Sc3Hf2N4 [R-3m, no. 166], ε_[0001] = -1%, uniaxial by HSE -> mean atomic volume 12.8 Å³ per atom
CaLi2S2 [P-3m1, no. 164] by rev-vdW-DF2 -> bulk modulus B0 50 GPa
La2RhIrGe2 [Pmc21, no. 26] by r²SCAN -> bulk modulus B0 107 GPa
Pt2Ge/InGaP2(001) contact by r²SCAN -> interface energy per unit area 0.27 J m-2